First-principles data

ordered Ta<sub>0.1</sub>Nb<sub>0.9</sub> (P4/mmm, tetragonal) by DFT-r2SCAN -> ε<sub>1</sub> at 633 nm -1.8, imaginary part of the dielectric constant at a wavelength of 633 nm 16